First-principles data

According to hybrid DFT (HSE06), CoPTi2 [#38] has a calculated electronic band gap of 0.00 eV. At the r²SCAN+rVV10 level, K2MnS8Zr3 [#160] shows a principal component of the electric field gradient at the manganese site of 0.76 ×10²¹ V/m², a (Vxx − Vyy)/Vzz at the Mn site of 0.02, a Mn quadrupolar coupling constant CQ (absolute value) of 6.07 MHz, a highest NQR transition frequency for Mn of 1.82 MHz, a principal component of the electric field gradient at the zirconium site of 2.28 ×10²¹ V/m² and a (Vxx − Vyy)/Vzz at the Zr site of 0.06. According to r²SCAN+rVV10, PdTeY2 [#63] has an absorption cross section per unit volume of a small sphere in water from 400 to 700 nm of 17 μm²/μm³ and an absorption cross section per unit volume of a small sphere in water from 700 to 1350 nm of 10 μm²/μm³. At the r²SCAN+rVV10 level, C14H14N4 [#2] shows an effective electron mass at 20° to the a* axis of 3.7 m0, an electron effective mass along an axis tilted 10 degrees from [011] of 5.3 m0 and an electron effective mass along an axis tilted 24 degrees from [01−1] of 22 m0. At the r²SCAN+rVV10 level, AgMgNaPdSb2 [#160] shows a formation energy from the elements of -0.39 eV atom⁻¹. At the r²SCAN + spin-orbit coupling level, FePtSn2Ta2 [#122] (remark: The undoped crystal's own electrons and holes change the coefficient by 10 μV/K or more up to 10¹⁹ per cm³ at 900 K, and the second set's often at heavier doping and lower temperature too. Those values hang on the gap, and on giving electrons and holes the same relaxation time. HSE06 gives these bands a gap of 1.33 eV) shows a ni at 600 K of 2.3e+16 cm^-3 and a ni at 900 K of 1e+18 cm^-3. At the DFT (r2SCAN) level, aluminum vanadate [#186] shows a powder SHG coefficient of 1.83 pm/V, a largest second-harmonic generation d coefficient for all-parallel polarisations of 3.09 pm/V and a Miller δ of 0.607 pm/V. At the r²SCAN+U level, Cs2Fe(SO4)2·6H2O [P21/c] shows a shortest H–O distance of 0.98 Å, a shortest S–O distance of 1.48 Å, a shortest Fe–O distance of 2.08 Å and a shortest Cs–O distance of 3.06 Å. At the DFT (PBEsol) level, Cu2F6Sr [#162] (on the lattice of SrNi2F6) shows a magnetic moment per atom of 0.22 μB/atom. According to DFT (r2SCAN), Cd4Mg2Se7Zn [#160] has a unit-cell edge length a of 4.249 Å, a c of 73.08 Å, a density ρ of 4.868 g cm⁻³ and an average distance from each atom to its closest neighbor of 2.577 Å. According to r²SCAN+rVV10, BaBiFMg [#129] has an upper limit of the phonon spectrum of 300 cm-1, a highest Γ-point LO phonon wavenumber of 300 cm-1, a centroid of the phonon DOS of 146 cm-1, a ΘD from the first moment of the phonon DOS of 281 K, a maximum phonon gap of 39 cm-1 and a zero-point vibrational energy (ZPVE) of 27.2 meV/atom. According to DFT (PBEsol), In2Sr3Zn [#123] has a lowest zone-centre optic mode frequency (negative when imaginary) of 57.54 cm-1. According to DFT (r2SCAN), Ag2NbO6P [#12] has an energy above hull (E_hull) of 26 meV/atom, an E_coh of 5.20 eV atom⁻¹ and a density ρ of 5.43 g cm⁻³. According to r²SCAN+U, MgCoMn3O8 [C2/m] has a mean Mg Bader volume of 4.6 Å^3, a mean Co Bader volume of 7.6 Å^3, a mean Mn Bader volume of 7.3 Å^3 and a mean O Bader volume of 13.3 Å^3. At the DFT (r2SCAN) level, La2ScY3 [#15] shows a formation energy from the elements of 0.09 eV atom⁻¹. At the vdW-DF3-opt2 level, indium vanadate [#63] shows a c33 of 141 GPa, a c44 of 44.2 GPa and a c66 of 33.7 GPa.